First-principles data

crystal; symmetry; functional; mean atomic volume [Å3/atom]
ZnRu₂O₅; Cc, monoclinic; r²SCAN; 10